Calculated properties

Formula  Space group  Functional  Electron density of states mass [m_e]  Effective density of conduction states at 300 K [per cm³]  Distance to the next conduction band [eV]  Hole mass [m_e]  Hole density of states mass [m_e]  Effective density of valence states at 300 K [per cm³]
Ag₂Zr₃OF₁₂  R3̄m, no. 166  r2SCAN  0.90  2.1e+19  0.65  31  24  2.9e+21